{"compound": "TlMnBr2Cl", "space_group": "P4/mmm", "method": "r2SCAN+U+rVV10", "mean Tl Bader volume [Å3]": 32.5, "mean Mn Bader volume [Å3]": 11.3, "mean Br Bader volume [Å3]": 33.3, "mean Cl Bader volume [Å3]": 28.4}
{"compound": "CaAg₂TiS₄", "space_group": "No. 121", "method": "r²SCAN", "remark": "signs depend on the cell's orientation", "ionic contribution to the Pockels coefficient r41 [pm/V]": 2.27, "ionic contribution to the Pockels coefficient r63 [pm/V]": 1.37}
{"compound": "Sc3Cu2AgSe6", "space_group": "P-31m", "method": "LDA", "remark": "doubtful: it includes the strain energy of another functional's geometry", "mixing enthalpy with respect to P3̄m1 ScCuSe₂ and P3̄m1 ScAgSe₂ [meV atom⁻¹]": 17.35}
{"compound": "CsRbPbF₆", "space_group": "No. 149", "method": "r2SCAN shifted to the HSE06 gap", "long-wavelength refractive index": 1.42, "high-frequency dielectric constant": 2.03, "index of refraction at 589 nm": 1.44, "birefringence Δn at long wavelengths": 0.014, "double refraction for 589 nm light": 0.015, "Abbe number V_d": 52}
{"compound": "TiVC₂", "space_group": "No. 166", "method": "r²SCAN", "shear modulus G [GPa]": 217, "E [GPa]": 522, "Poisson ratio": 0.20, "D_calc [g/cm³]": 5.39, "bulk modulus (K) [GPa]": 293, "Ranganathan–Ostoja-Starzewski anisotropy index": 0.04}
{"compound": "Li2CN2", "space_group": "I4/mmm", "system": "(100) surface, 7.3 Å film", "method": "PBE0@PBE", "surface electron affinity (EA) [eV]": 0.85}
{"compound": "Ti4TaCo5", "space_group": "P4/mmm", "method": "r²SCAN", "reflectance at 450 nm [%]": 53, "reflectance at 550 nm [%]": 48, "reflectance at 633 nm [%]": 47, "reflectance at 650 nm [%]": 47}
{"compound": "AgCuScCl₆", "space_group": "No. 15", "method": "r2SCAN+U", "total magnetic moment per atom [μ_B/atom]": 0.00}
{"compound": "V3(PO4)2", "space_group": "C2/m", "method": "r²SCAN", "D_calc [g/cm³]": 4.32, "formation energy with respect to competing phases [meV atom⁻¹]": 62, "crystal binding energy relative to isolated atoms [eV per atom]": 5.77}
{"compound": "TaRhP", "space_group": "No. 62", "method": "HSE06", "remark": "doubtful: it includes the strain energy of another functional's geometry", "formation enthalpy [eV per atom]": -1.02}
{"compound": "HfTa₂MoC₃(112̄0)", "space_group": "No. 160", "system": "film thickness 6.2 Å", "method": "r2SCAN+SOC", "remark": "doubtful: it includes the strain energy of another functional's geometry", "γ_surf [J/m^2]": 3.42}
{"compound": "C₇H₆CuIN₄", "space_group": "No. 5", "method": "r2SCAN+rVV10 shifted to the HSE06 gap", "RI at 589 nm (47° from the c axis)": 1.82, "RI at 589 nm (along b)": 1.98, "refractive index n at 34° from [100] (λ = 589 nm)": 2.03}
{"compound": "zinc-blende CoN", "method": "r²SCAN", "Co 3d contribution to N(E_F) in states per eV per Co atom": 0.63, "N 2p contribution to N(E_F) in states per eV per N atom": 0.26}
{"compound": "PuTc₄As₂", "space_group": "No. 65", "method": "r²SCAN", "Pu 6d contribution to N(E_F) in states per eV per Pu atom": 0.12, "Pu 5f contribution to N(E_F) in states per eV per Pu atom": 0.47, "Tc 4d contribution to N(E_F) in states per eV per Tc atom": 0.27, "As 4s contribution to N(E_F) in states per eV per As atom": 0.004, "As 4p contribution to N(E_F) in states per eV per As atom": 0.034}
{"compound": "Mg2Au4GaSn", "space_group": "R-3m", "method": "r²SCAN", "width of the hyperbolic frequency range [eV]": 0.00, "average interband ε₂ between 800 and 2500 nm": 66}
{"compound": "SrAl₂S₄", "space_group": "No. 97", "system": "(110) plane strained biaxially by -0.8%", "method": "r2SCAN+D3(BJ)", "remark": "without LO-TO splitting", "highest phonon wavenumber at q = 0 (without LO–TO splitting) [cm^-1]": 529}
{"compound": "CeB2O4F", "space_group": "Pbca", "method": "r2SCAN+U", "hull distance [meV atom⁻¹]": 17, "D_calc [g/cm³]": 4.32}
{"compound": "LaMg3Pd2", "space_group": "P6/mmm", "method": "r²SCAN", "C_abs/V of a small sphere in water (400–700 nm) [μm²/μm³]": 28, "C_abs/V of a small sphere in water (700–1350 nm) [μm²/μm³]": 4.1}
{"compound": "Ba₃NbF₁₀", "space_group": "No. 63", "method": "r2SCAN and HSE06", "highest longitudinal-optic (LO) polar mode frequency [cm^-1]": 553}
{"compound": "Li₂Nb₃Cl₉", "space_group": "No. 12", "method": "r²SCAN", "principal EFG component V_zz at the Li site [×10²¹ V/m²]": 0.172, "EFG asymmetry parameter η at the Li site": 0.81, "absolute value of eQV_zz/h at the lithium nucleus [MHz]": 0.166, "Li NQR frequency ν_NQR (highest line) [MHz]": 0.092}
{"compound": "SrAu₁₀Zn₂", "space_group": "No. 69", "method": "r²SCAN", "C_abs/V of a small sphere in water (400–700 nm) [μm²/μm³]": 26, "C_abs/V of a small sphere in water (700–1350 nm) [μm²/μm³]": 2.9}
{"compound": "SrY₂PtO₅", "space_group": "No. 127", "method": "r²SCAN", "hull distance [meV atom⁻¹]": 52, "crystal binding energy relative to isolated atoms [eV per atom]": 6.26, "D_calc [g/cm³]": 7.34, "formation energy with SOC [eV per atom]": -2.931}
{"compound": "Eu₃HgSTe₃", "space_group": "No. 160", "system": "(112̄0) plane strained biaxially by +3%", "method": "PBEsol", "volume per atom [A^3/atom]": 30.3}
{"compound": "melt-quenched amorphous Zr₀.₃₃₃₃O₀.₆₆₆₇", "system": "Zr-site Eu, mean over sites, Fermi level at the valence band's top, against distorted bcc Eu and ω-Zr", "method": "r²SCAN", "remark": "the same calculation in HSE06 failed its lab check; a learned potential made the glass", "E_form for charge state 0 [eV]": 4.21, "E_form for charge state -1 [eV]": 4.53, "E_form for charge state -2 [eV]": 7.50}
{"compound": "Cs₃CaIn₂Br₉", "space_group": "No. 164", "method": "r2SCAN+rVV10", "solar absorptivity of the opaque material [%]": 83, "VLT (10 nm film) [%]": 95, "width of the hyperbolic frequency range [eV]": 0.00, "average interband ε₂ between 800 and 2500 nm": 4.8}
{"compound": "RbSn₃As₃", "space_group": "No. 62", "method": "r2SCAN+rVV10", "total magnetic moment per atom [μ_B/atom]": 0.00}
{"compound": "ZnSiAsP", "space_group": "I212121", "method": "r²SCAN", "hole effective mass along the c axis [m₀]": 0.39, "m_h* (∥ a) [m₀]": 0.42, "hole effective mass along the b axis [m₀]": 0.47}
{"compound": "Hg₃S₂Se(010)", "space_group": "No. 36", "system": "film thickness 3.6 Å", "method": "HISS+SOC", "surface electron affinity (EA) [eV]": 4.11}
{"compound": "C₃H₁₄FInN₂O₆P₂", "space_group": "No. 2", "method": "r2SCAN+rVV10", "stiffness matrix element C44 [GPa]": 14.3, "stiffness matrix element C55 [GPa]": 20.2, "stiffness matrix element C66 [GPa]": 16.1, "stiffness matrix element C14 [GPa]": -1.8, "stiffness matrix element C15 [GPa]": -9.0, "stiffness matrix element C16 [GPa]": -6.7}
{"compound": "NbSe2Br2", "space_group": "C2/m", "method": "r2SCAN+rVV10", "average Nb vibrational frequency ω_av [cm^-1]": 218, "average Se vibrational frequency ω_av [cm^-1]": 165, "average Br vibrational frequency ω_av [cm^-1]": 125}
{"compound": "NH₄Gd(C₂O₄)₂·H₂O", "space_group": "No. 13", "method": "r2SCAN+rVV10", "r.m.s. amplitude of vibration of nitrogen parallel to the a axis at 298 K [Å]": 0.163, "r.m.s. amplitude of vibration of nitrogen parallel to the b axis at 298 K [Å]": 0.136, "rms vibrational amplitude of nitrogen in the c direction at 298 K [Å]": 0.186, "r.m.s. amplitude of vibration of hydrogen parallel to the a axis at 298 K [Å]": 0.221, "r.m.s. amplitude of vibration of hydrogen parallel to the b axis at 298 K [Å]": 0.184, "rms vibrational amplitude of hydrogen in the c direction at 298 K [Å]": 0.236}
{"compound": "FeAs₄", "space_group": "No. 15", "method": "r²SCAN", "mean atoms-in-molecules (AIM) charge on Fe [e]": 0.33, "mean atoms-in-molecules (AIM) charge on As [e]": -0.08}